Calculated properties

Task: estimate the r2SCAN+rVV10 result for C16H26Cu2N4O12 (space group No. 2).
Answer: gap slope with pressure -50.5 meV/GPa, calculated gap slope with log volume 0.81 eV, calculated least direct gap slope with log volume 0.80 eV and hydrostatic bulk modulus 16.1 GPa

Task: estimate the r2SCAN+U result for Bi6FeNb3O18 (space group P1).
Answer: gap slope with pressure 13.0 meV/GPa, calculated gap slope with log volume -0.94 eV, calculated least direct gap slope with log volume -0.73 eV, log moment slope with log volume 0.02 and hydrostatic bulk modulus 72.1 GPa

Task: estimate the r2SCAN result for Rb4PbO4 (space group No. 2).
Answer: gap slope with pressure 44.9 meV/GPa, calculated gap slope with log volume -1.41 eV, calculated least direct gap slope with log volume -1.41 eV and hydrostatic bulk modulus 31.5 GPa

Task: estimate the r2SCAN+U result for Co3FeO8 (space group Cc).
Answer: gap slope with pressure 15.3 meV/GPa, calculated gap slope with log volume -1.94 eV, calculated least direct gap slope with log volume -1.59 eV, log moment slope with log volume 0.86 and hydrostatic bulk modulus 127 GPa

Q: What does r2SCAN+U give for Cr5O12 (space group No. 60)?
A: The gap slope with pressure is -31.2 meV/GPa, the calculated gap slope with log volume is 2.10 eV, the calculated least direct gap slope with log volume is 2.10 eV, the log moment slope with log volume is 0.10 and the hydrostatic bulk modulus is 67.4 GPa.

Task: estimate the r2SCAN result for KVO2(IO3)2·H2O (space group P212121).
Answer: gap slope with pressure -52.9 meV/GPa, calculated gap slope with log volume 1.33 eV, calculated least direct gap slope with log volume 1.22 eV and hydrostatic bulk modulus 25.2 GPa

Q: What does r2SCAN give for RbAgPtF6 (space group No. 149)?
A: The gap slope with pressure is -31.2 meV/GPa, the calculated gap slope with log volume is 0.59 eV, the calculated least direct gap slope with log volume is 0.47 eV and the hydrostatic bulk modulus is 19.0 GPa.

Q: What does r2SCAN give for Ti2Fe3As2 (space group No. 160)?
A: The gap slope with pressure is 6.9 meV/GPa, the calculated gap slope with log volume is -1.41 eV, the calculated least direct gap slope with log volume is -1.37 eV and the hydrostatic bulk modulus is 206 GPa.

Q: What does r2SCAN+rVV10 give for AuAsSe4 (space group P-1)?
A: The gap slope with pressure is -159 meV/GPa, the calculated gap slope with log volume is 1.98 eV, the calculated least direct gap slope with log volume is 3.51 eV and the hydrostatic bulk modulus is 12.4 GPa.

Task: estimate the r2SCAN result for Hf3O3N2 (space group Cm).
Answer: gap slope with pressure 2.5 meV/GPa, calculated gap slope with log volume -0.49 eV, calculated least direct gap slope with log volume -1.15 eV and hydrostatic bulk modulus 199 GPa

Q: What does r2SCAN+U give for Dy2NiMnO6 double perovskite (remark: 4f levels left out; 4f moments left out)?
A: The gap slope with pressure is 7.7 meV/GPa, the calculated gap slope with log volume is -1.53 eV, the log moment slope with log volume is 0.23 and the hydrostatic bulk modulus is 198 GPa.

Q: What does r2SCAN+U give for ZnMnTi2O6 (space group No. 146)?
A: The gap slope with pressure is -18.0 meV/GPa, the calculated gap slope with log volume is 3.21 eV, the calculated least direct gap slope with log volume is 3.28 eV, the log moment slope with log volume is 0.08 and the hydrostatic bulk modulus is 179 GPa.

Q: What does r2SCAN give for Ca2O(SO4) (space group No. 12)?
A: The gap slope with pressure is -5.3 meV/GPa, the calculated gap slope with log volume is 0.26 eV, the calculated least direct gap slope with log volume is 0.14 eV and the hydrostatic bulk modulus is 48.2 GPa.

Task: estimate the r2SCAN+rVV10 result for Ba2Sr2Bi2S (space group No. 139).
Answer: gap slope with pressure -39.1 meV/GPa, calculated gap slope with log volume 1.31 eV, calculated least direct gap slope with log volume 1.29 eV and hydrostatic bulk modulus 33.6 GPa

Task: estimate the r2SCAN+rVV10 result for Sn2GeSe3 (space group No. 156).
Answer: gap slope with pressure -71.3 meV/GPa, calculated gap slope with log volume 2.44 eV, calculated least direct gap slope with log volume 2.58 eV and hydrostatic bulk modulus 34.2 GPa

Task: estimate the r2SCAN result for Ba3CuTa2O9 (space group No. 12).
Answer: gap slope with pressure -6.3 meV/GPa, calculated gap slope with log volume 0.90 eV, calculated least direct gap slope with log volume 0.97 eV, log moment slope with log volume -0.07 and hydrostatic bulk modulus 143 GPa

Q: What does r2SCAN+rVV10 give for C10H8CdN2O2S2 (space group P21/c)?
A: The gap slope with pressure is -148 meV/GPa, the calculated gap slope with log volume is 2.46 eV, the calculated least direct gap slope with log volume is 1.03 eV and the hydrostatic bulk modulus is 16.7 GPa.

Task: estimate the r2SCAN result for Zr2Ni2InSb (space group No. 122).
Answer: gap slope with pressure 5.7 meV/GPa, calculated gap slope with log volume -0.74 eV, calculated least direct gap slope with log volume -0.74 eV and hydrostatic bulk modulus 129 GPa

Task: estimate the r2SCAN result for Nb2Co2AlSb (space group No. 122).
Answer: gap slope with pressure -0.5 meV/GPa, calculated gap slope with log volume 0.09 eV, calculated least direct gap slope with log volume 0.05 eV and hydrostatic bulk modulus 173 GPa

Q: What does r2SCAN give for Nb8O3(PO4)(P2O7)7 (space group P1)?
A: The gap slope with pressure is -51.8 meV/GPa, the calculated gap slope with log volume is 2.41 eV and the hydrostatic bulk modulus is 46.5 GPa.

Task: estimate the r2SCAN+rVV10 result for C22H24O16Pr2 (space group No. 2) (remark: 4f levels left out).
Answer: gap slope with pressure -158 meV/GPa, calculated gap slope with log volume 2.76 eV, calculated least direct gap slope with log volume 0.42 eV and hydrostatic bulk modulus 17.5 GPa

Task: estimate the r2SCAN result for La4C7 (space group No. 14).
Answer: gap slope with pressure -5.2 meV/GPa, calculated gap slope with log volume 0.51 eV, calculated least direct gap slope with log volume 0.11 eV and hydrostatic bulk modulus 96.4 GPa

Q: What does r2SCAN give for ZnSe2O5 (space group No. 15)?
A: The gap slope with pressure is 51.7 meV/GPa, the calculated gap slope with log volume is -2.36 eV, the calculated least direct gap slope with log volume is -1.02 eV and the hydrostatic bulk modulus is 45.6 GPa.

Task: estimate the r2SCAN result for CaAgF3 (space group Pnma).
Answer: gap slope with pressure -5.8 meV/GPa, calculated gap slope with log volume 0.40 eV, calculated least direct gap slope with log volume 0.32 eV and hydrostatic bulk modulus 68.4 GPa